Simulation summary

Ti8Mo2CoNi (space group I4/mmm) by PBEsol -> cell volume V (Z = 2) 356.2 Å³, volume per atom 14.84 Å³